Computed values

Ti₄CAs₂ (Pbam); r2SCAN; crystallographic density Dx 5.48 g/cm³
Sc-Zr-Tc-Ru compound ScZrTc₃Ru (P6₃mc); r2SCAN; crystallographic density Dx 8.81 g/cm³; decomposition energy (negative if stable) 32 meV/atom; atomisation energy per atom 6.20 eV/atom; DOS(EF) 0.69 per eV per atom
Mn₂NF (P3̄m1); r2SCAN; crystallographic density Dx 4.47 g/cm³; decomposition energy (negative if stable) 251 meV/atom; atomisation energy per atom 4.23 eV/atom; DOS(EF) 0.35 per eV per atom
a-Si-Zr-O-N (cation ratio Si:Zr = 78:22, N/(N+O) = 0.35); r²SCAN+rVV10 (remark: a learned potential made the glass); mass density ρm 3.26 g/cm³
amorphous Fe–Ni–B alloy (64 at.% Fe, 21 at.% Ni and 15 at.% B); r2SCAN (remark: a learned potential made the glass); mass density ρm 7.67 g/cm³
NdZn3Sn (I4mm); r2SCAN; crystallographic density Dx 7.44 g/cm³; DOS(EF) 0.227 per eV per atom
VCu₃Te₂Se₂ (Cmm2); r2SCAN; crystallographic density Dx 5.73 g/cm³; decomposition energy (negative if stable) 2 meV/atom; atomisation energy per atom 3.68 eV/atom
Ni-Pd-Au compound Ni₂Pd₃Au (P4/mmm); r2SCAN; crystallographic density Dx 12.5 g/cm³
Ca18ScGa17Se18S27 (P3m1); vdW-DF-cx; crystallographic density Dx 3.61 g/cm³; decomposition energy (negative if stable) 48 meV/atom
TaSrOF₅ (Pmmn); r2SCAN; crystallographic density Dx 5.94 g/cm³; decomposition energy (negative if stable) 23 meV/atom; atomisation energy per atom 5.87 eV/atom
CaMgSnS₄ (calcium magnesium tin sulfide) (P4₁22); r²SCAN+rVV10; crystallographic density Dx 3.18 g/cm³; decomposition energy (negative if stable) 73 meV/atom; atomisation energy per atom 4.16 eV/atom
Y₃NTe₃ (P2₁/c); r²SCAN+rVV10; crystallographic density Dx 5.60 g/cm³; decomposition energy (negative if stable) -3 meV/atom; atomisation energy per atom 5.41 eV/atom
CuBe2GaTe4 (I-4); r²SCAN+rVV10; crystallographic density Dx 5.60 g/cm³; decomposition energy (negative if stable) 13 meV/atom; atomisation energy per atom 3.50 eV/atom
PtTe₈ (platinum telluride) (Fmmm); r²SCAN+rVV10; crystallographic density Dx 7.37 g/cm³; decomposition energy (negative if stable) 45 meV/atom; atomisation energy per atom 2.97 eV/atom; DOS(EF) 0.25 per eV per atom
Zn₂Sb₂S₅ (C2/c); r²SCAN+rVV10; crystallographic density Dx 4.42 g/cm³; decomposition energy (negative if stable) 65 meV/atom; atomisation energy per atom 3.25 eV/atom
SnVO₄ (tin vanadium oxide) (P1̄); r²SCAN+U; crystallographic density Dx 5.98 g/cm³; decomposition energy (negative if stable) 43 meV/atom
SmRu₂Si₂ (samarium ruthenium silicide) (I4/mmm); r2SCAN; crystallographic density Dx 8.01 g/cm³; decomposition energy (negative if stable) -174 meV/atom; DOS(EF) 0.42 per eV per atom
W-Rh compound WRh (Pmma); r2SCAN; crystallographic density Dx 16.29 g/cm³; average nearest-neighbor distance ⟨dNN⟩ 2.706 Å; unit cell dimension a 4.423 Å; cell length b 2.743 Å; lattice parameter c 4.820 Å; mean distance d_avg of the 12 nearest atoms from the Rh site 2.746 Å
Zr5Zn4 (P63/mcm); r2SCAN; crystallographic density Dx 6.92 g/cm³; decomposition energy (negative if stable) 55 meV/atom; atomisation energy per atom 4.05 eV/atom; DOS(EF) 0.68 per eV per atom
Y2Al3 (Cmcm); r2SCAN; crystallographic density Dx 3.849 g/cm³; average nearest-neighbor distance ⟨dNN⟩ 2.828 Å; unit cell dimension a 3.597 Å; cell length b 27.50 Å; lattice parameter c 4.514 Å; avg. 1NN shell distance (Al site) 2.640 Å
amorphous Al61Te39 oxide; r²SCAN+rVV10 (remark: a learned potential made the glass); dens. 4.423 g/cm³; modulus of elasticity 95.111 GPa; average coordination number of the cations 4.389; mean bond distance 1.861 Å; formation energy -2.299 eV/atom
amorphous Fe–Co–Zr alloy (58 at.% Fe, 28 at.% Co and 14 at.% Zr); r2SCAN (remark: a learned potential made the glass); dens. 7.801 g/cm³; ⟨CN⟩ 12.65; mean bond distance 2.658 Å; formation energy 0.009 eV/atom
Cd₄TeSe₂S (Cm); HSE06; crystallographic density Dx 5.379 g/cm³; average nearest-neighbor distance ⟨dNN⟩ 2.631 Å; unit cell dimension a 14.29 Å; cell length b 8.750 Å; lattice parameter c 10.42 Å; ∠(a, c) of the conventional cell 133.3 deg
amorphous Ta–Zr alloy (53 at.% Ta and 47 at.% Zr); r2SCAN (remark: a learned potential made the glass); dens. 11.122 g/cm³; ⟨CN⟩ 12.503; mean bond distance 3.098 Å; formation energy 0.179 eV/atom
Zr₂GeSiSe₂ (P4̄m2); r2SCAN; crystallographic density Dx 6.45 g/cm³; decomposition energy (negative if stable) 5 meV/atom; atomisation energy per atom 5.35 eV/atom; DOS(EF) 0.10 per eV per atom
a-AlHfSiLaOx (Al:Hf:Si:La = 46:28:20:6); r²SCAN+rVV10 (remark: a learned potential made the glass); dens. 5.147 g/cm³; modulus of elasticity 120.100 GPa; average coordination number of the cations 5.107; mean bond distance 1.952 Å; formation energy -3.331 eV/atom
VNiSi₂ (vanadium nickel silicide) (Cmmm); r2SCAN; crystallographic density Dx 5.67 g/cm³; decomposition energy (negative if stable) 53 meV/atom; atomisation energy per atom 5.14 eV/atom; DOS(EF) 0.36 per eV per atom
a-SnGeInOx (Sn:Ge:In = 65:28:7); r²SCAN+rVV10 (remark: a learned potential made the glass); dens. 6.023 g/cm³; modulus of elasticity 106.919 GPa; average coordination number of the cations 5.483; mean bond distance 2.014 Å; formation energy -1.713 eV/atom
zinc-blende BeSe (F4̄3m); r²SCAN+rVV10; crystallographic density Dx 4.28 g/cm³; decomposition energy (negative if stable) -943 meV/atom; atomisation energy per atom 4.24 eV/atom [measured: density 4.315 g/cm³ (sphalerite), cohesive energy 725 kJ/mol (heats of formation)]
PtAsS (Pca2₁); r2SCAN; crystallographic density Dx 9.30 g/cm³; atomisation energy per atom 4.28 eV/atom; DOS(EF) 0.40 per eV per atom
a-Si-Al-O-N (cation ratio Si:Al = 78:22, N/(N+O) = 0.78); r²SCAN+rVV10 (remark: a learned potential made the glass); dens. 2.983 g/cm³; modulus of elasticity 219 GPa; average coordination number of the cations 4.02; mean bond distance 1.752 Å; formation energy -1.51 eV/atom
amorphous Sb47Ga13Te40; r²SCAN+rVV10 (remark: a learned potential made the glass); dens. 5.837 g/cm³; modulus of elasticity 26.496 GPa; ⟨CN⟩ 2.992; mean bond distance 2.822 Å; formation energy -0.039 eV/atom